DFT results

* tetragonal Ba3Mg4Cu2Ge6 (I4/mmm, #139): DFT-r2SCAN net moment per formula unit 0.00 μB
* orthorhombic HfTiW4Au2 (Pmma, #51): DFT-r2SCAN net moment per formula unit 0.00 μB
* monoclinic PdV3O9 (C2/c, #15): DFT-r2SCAN net moment per formula unit 0.00 μB
* trigonal Sc6PbB10Bi (P3m1, #156): r²SCAN+rVV10 net moment per formula unit 0.00 μB
* orthorhombic La3TiAl2O9 (Cmmm, #65): LAK (remark: another spin order may be lower) net moment per formula unit 0.98 μB
* Ruddlesden-Popper distrontium titanate: DFT-r2SCAN net moment per formula unit 0.00 μB
* Na4SnO4 (P-1): DFT-r2SCAN net moment per formula unit 0.00 μB
* cubic TiCrNiAl (F-43m, #216): WC (remark: another spin order may be lower) net moment per formula unit 1.42 μB